Simulation summary

Compound, Symmetry, System, Functional, Remark, Result
La2YRhO6, P21/c, "interstitial H, in the growth that favours it most", r²SCAN with HSE06 band edges, further charges may be stable, formation energy with Fermi level at valence band top (charge +1) 0.01 eV; formation energy with Fermi level at valence band top (charge 0) 2.34 eV; formation energy with Fermi level at valence band top (charge -1) 4.55 eV
La2Pt4AlSi3, "P-4m2, No. 115", -, r²SCAN, -, mean Bader charge (La) 1.63 e; mean Bader charge (Pt) -1.77 e; mean Bader charge (Al) 1.88 e; mean Bader charge (Si) 0.65 e
C20H30MnN16O4S2, "P-1, No. 2", -, r²SCAN+rVV10, -, other spins edge below the valence band top 1.38 eV; other spins edge above the conduction band bottom 0.00 eV
β-SiC, -, N interstitial defect (N_i), "r²SCAN, against HSE06's band edges", -, "defect's donor level, below the conduction-band bottom 0.65 eV; defect's acceptor level, above the valence-band top 2.05 eV; defect's deepest level, from the nearer band edge 0.65 eV"
monoclinic CsSnCl3, -, "(0 0 1) face, Cl-terminated, with Sn beneath", r²SCAN+rVV10, -, outer atoms move out from slab middle (Cl) 0.07 Å
GdRhZn, "Pnma, No. 62", -, r²SCAN, -, volume 18.9 Å³ per atom
Hf2TiCu, "P4/mmm, No. 123", -, r²SCAN, -, reflectance (450 nm) 51 %; reflectance (550 nm) 63 %; reflectance (633 nm) 66 %; reflectance (650 nm) 66 %
PdCu3(111) (Pm-3m) grown on LiRhO2(0001) (R-3m), -, -, r²SCAN+rVV10, -, shortest distance across 2.47 Å; interface dipole 2.22 eV
Rb2NpO2Br4, "C2/m, No. 12", -, r²SCAN+U, -, energy above hull 40 meV/atom; density 4.42 g/cm³
Ga2SiTe, "I-42d, No. 122", "temperature: 300, bands: hse06, carriers: electrons, doping: 19", "AMSET without the carriers' screening of phonons (r²SCAN's bands fitted to HSE06's, with spin-orbit coupling)", -, mobility of electrons at 300 K by AMSET 230 cm²/(V s); mobility of electrons at 300 K by AMSET along the second-best axis 285 cm²/(V s); share of polar phonons in the pure crystal's scattering of electrons at 300 K 87 %; rate at which polar phonons scatter electrons in the pure crystal at 300 K 16.0 per ps; mobility with 10¹⁹ electrons per cm³ at 300 K by AMSET 126 cm²/(V s); conductivity with 10¹⁹ electrons per cm³ at 300 K by AMSET 202 S/cm
Mg2SnSiAs4, "I-42m, No. 121", -, PET-MAD-S 1.6 (machine-learned potential), -, bulk modulus 56 GPa
Mg2CdSe3, "Cc, No. 9", -, r²SCAN, -, bulk modulus 50 GPa